Simulation summary

DFT-r2SCAN predicts that BaMgCu2 (space group R-3m, #166) has a (ρλ)_ab of 12.12 10⁻¹⁶ Ω m² and a c-axis resistivity scaling figure of merit (ρ_0λ) of 21.32 10⁻¹⁶ Ω m².

DFT-PBEsol predicts that Hf2Al (space group I4/mmm, #139) has a (ρλ)_ab of 12.51 10⁻¹⁶ Ω m² and a c-axis resistivity scaling figure of merit (ρ_0λ) of 36.05 10⁻¹⁶ Ω m².